Simulation summary

Crystal  Space group  Theory  EFG tensor eigenvalue Vzz for As [×10²¹ V/m²]  η of the EFG at As  As NQCC (absolute value) [MHz]  Highest NQR transition frequency for As [MHz]
AsSe5  Cm, monoclinic  r2SCAN+rVV10  3.11  0.90  23.4  13.2